{"formula": "Ba3SrMg2Si4O14", "sg": "Cm", "xc": "r2SCAN", "bulk modulus divided by modulus of rigidity": 2.04, "vl [km/s]": 6.05, "shear wave velocity [km/s]": 3.29, "mean sound velocity vm [km/s]": 3.67, "Debye temp. [K]": 445, "minimum phonon thermal conductivity [W m-1 K-1]": 1.2}
{"formula": "barium gallium tin selenide (BaGa₂SnSe₆)", "sg": "C2/c", "xc": "r2SCAN+rVV10", "energy separation between the two highest valence bands [eV]": 0.00}
{"formula": "scandium gallium nitride (Sc₆GaN₇)", "sg": "Immm", "xc": "MACE-MPA-0 (machine-learned potential)", "remark": "without LO-TO splitting", "highest optical phonon frequency at Γ [cm-1]": 620}
{"formula": "rubidium platinum carbide (Rb₂PtC₂)", "sg": "P-3m1", "xc": "r2SCAN", "net magnetization [Bohr magnetons per atom]": 0.00}